First-principles data

Ca3Pt7Cu2 (R-3m) by r2SCAN → mean interband ε2 from 800 to 2500 nm 39